First-principles data

Sn2Pb5Te7 (Immm) | r2SCAN meta-GGA | cell volume (28 atoms) 957.1 Å³
Mn19Ge12 (C2) | r2SCAN meta-GGA | unit cell volume (Z = 2) 952.3 Å³
CrY2O6 (C2/c) | r2SCAN meta-GGA | unit cell volume 441.4 Å³ | number of formula units Z 4 | volume per atom 12.26 Å³
SnSrSe2 (Fd-3m) | PET-MAD-S 1.6 (machine-learned potential) | volume of the unit cell (Z = 16) 1880 Å³ | volume per atom 29.38 Å³
HgMgSe2 (P3m1) | r²SCAN+rVV10 | volume of the conventional unit cell 110.1 Å³ | number of formula units Z 1
Al2CuAg (R3m) | DFT (PBE) | unit-cell volume (hexagonal axes, 12 atoms) 187.0 Å³
HfSc2BaO6 (I-42m) | DFT (PBEsol) | cell volume V (20 atoms) 252.7 Å³
ZrPt2Cu (Pmmn) | r2SCAN meta-GGA | volume of the conventional unit cell 125.7 Å³ | number of atoms in the cell 8
Ta3TiCo2 (Fmm2) | r2SCAN meta-GGA | conventional cell volume (24 atoms) 361.9 Å³
Ga2Ni3As (P-6m2) | r2SCAN meta-GGA | unit cell volume (Z = 1) 83.58 Å³
scheelite-type WPbO4 (I41/a) | HSE06 hybrid DFT | cell volume 365.5 Å³ | number of formula units Z 4 | volume per atom 15.23 Å³
Cu4Zr3Hf (P4mm) | r2SCAN meta-GGA | volume of the conventional unit cell 137.2 Å³ | number of formula units Z 1 | volume per atom 17.15 Å³
Cd6HgS6Se (R3m) | r2SCAN meta-GGA | unit cell volume (hexagonal axes) 1090 Å³ | number of atoms in the cell 42 | volume per atom 25.95 Å³
CsNO2 (Cm) | r2SCAN meta-GGA | cell volume 191.6 Å³ | number of atoms in the cell 8 | volume per atom 23.95 Å³
MgZrO3 (P4mm) | MACE-MPA-0 (machine-learned potential) | unit-cell volume (5 atoms) 74.70 Å³ | volume per atom 14.94 Å³
RuY (P63/mmc) | r²SCAN-L | volume of the conventional unit cell (4 atoms) 92.57 Å³
CaNi2AlSi (I-4m2) | r2SCAN meta-GGA | volume of the conventional unit cell (10 atoms) 157.1 Å³ | volume per atom 15.71 Å³
B1 LaS | DFT (PBE) | cell volume (8 atoms) 203.1 Å³ | volume per atom 25.39 Å³
SnGaTe (R-3m) | r²SCAN+rVV10 | unit-cell volume (hexagonal axes, Z = 6) 578.9 Å³
Si2CGe (Pmc21) | r2SCAN meta-GGA | unit-cell volume 119.9 Å³ | number of formula units Z 2 | volume per atom 14.99 Å³
Zn2SiSe4 (I-42d) | HSE06 hybrid DFT | cell volume V (Z = 4) 659.4 Å³ | volume per atom 23.55 Å³
ZrYN2 (P4/mmm) | HSE06 hybrid DFT | volume of the unit cell 52.02 Å³ | number of atoms in the cell 4
In4P3Sb (Amm2) | GFN1-xTB (tight binding) | cell volume 451.5 Å³ | number of formula units Z 2
VSCl (C2/m) | r²SCAN+rVV10 | unit cell volume 240.0 Å³ | number of formula units Z 4